Computed values

Al1 In1 Si2 Sr2 Zn4 [C2, monoclinic] by MACE-MPA-0 (machine-learned potential) -> cell volume V (20 atoms) 418.3 Å³
Al4 As3 Ga1 N2 [I4̄m2, tetragonal] by TM -> cell volume V 332.7 Å³, number of atoms in the cell 20
samarium orthoborate [C2/c, monoclinic] by HSE06 hybrid DFT -> cell volume V (60 atoms) 765.6 Å³
Mg3 Ni1 Pd2 [P4/mmm, tetragonal] by optB86b-vdW -> cell volume V 90.65 Å³, number of formula units Z 1
Eu2 I3 Sb1 Sr1 [P4/mmm, tetragonal] by r2SCAN+rVV10 -> cell volume V 281.5 Å³, number of formula units Z 1, volume per atom 40.22 Å³
NaCl-type caesium hydride by r2SCAN+rVV10 -> cell volume V 248.4 Å³, number of formula units Z 4
Au3 S1 Se3 Ta1 [R3m, rhombohedral] by HSE06 hybrid DFT -> cell volume V (hexagonal axes) 671.4 Å³, number of formula units Z 3
Cd1 Ho1 Ni4 [F4̄3m, cubic] by r2SCAN meta-GGA -> cell volume V 334.1 Å³, number of formula units Z 4